First-principles data

Formula, Symmetry, Theory, Result
Nb5Co, P4/mmm, PBEsol, cell volume V (6 atoms) 97.37 Å³
CsCl-type CsBr, Pm-3m, PBEsol, volume of the unit cell (Z = 1) 76.22 Å³
Ta2Se3, P2_1/m, HSE06, conventional cell volume 199.5 Å³; number of formula units Z 2
Au6InBi5, R32, PBEsol, cell volume (hexagonal axes) 884.2 Å³; number of atoms in the cell 36
NaVO3, R-3, PBEsol, "unit cell volume (hexagonal axes, Z = 6) 340.2 Å³"
YC8, P6/mmm, PBEsol, cell volume (9 atoms) 92.25 Å³
Sb, P4/mmm, PBEsol, cell volume 28.68 Å³; number of atoms in the cell 1
AgGeN, P63mc, PBEsol, unit cell volume (Z = 2) 82.86 Å³; volume per atom 13.81 Å³
V2Ta4C3N3, P3m1, MS-PBEl, unit cell volume (Z = 1) 125.2 Å³
NiAl6, R-3, r²SCAN+rVV10, cell volume V (hexagonal axes) 308.0 Å³; number of atoms in the cell 21
K2AlTlI6, R3, PBEsol, conventional cell volume (hexagonal axes) 1230 Å³; number of formula units Z 3; volume per atom 40.99 Å³
Sn4Te3Se, C2, r2SCAN, unit cell volume (16 atoms) 511.5 Å³
Bi2Hg3S2Cl8, C2/m, r²SCAN+D4, unit cell volume 804.9 Å³; number of formula units Z 2
MgHfIr2, Fm-3m, r2SCAN, unit cell volume 255.7 Å³; number of formula units Z 4
HfTiNi6, P-6m2, MACE-MPA-0 (machine-learned potential), unit cell volume 99.28 Å³; number of formula units Z 1
KCeCoF6, P-31c, r²SCAN+U, cell volume 318.4 Å³; number of formula units Z 2; volume per atom 17.69 Å³
RbNi2Te3, P-3m1, r²SCAN+rVV10, cell volume (12 atoms) 343.3 Å³
HfGeSi2O8, I-4m2, PBE, unit cell volume (24 atoms) 249.0 Å³
Ca2NH, R-3m, HSE06, unit-cell volume (hexagonal axes) 192.5 Å³; number of formula units Z 3; volume per atom 16.04 Å³
HgSiF6, R-3m, r2SCAN, "cell volume (hexagonal axes, Z = 3) 262.8 Å³; volume per atom 10.95 Å³"
Sb2Te2O7, C2/m, r²SCAN+rVV10, unit cell volume (22 atoms) 350.2 Å³; volume per atom 15.92 Å³
In3Ga4AlAs8, Pm, LDA, conventional cell volume 387.2 Å³; number of atoms in the cell 16
Fe5Al4, I4/mmm, r2SCAN, unit-cell volume (Z = 2) 232.7 Å³; volume per atom 12.93 Å³
PbZnBiBr, P-6m2, rev-vdW-DF2, cell volume (8 atoms) 237.0 Å³; volume per atom 29.63 Å³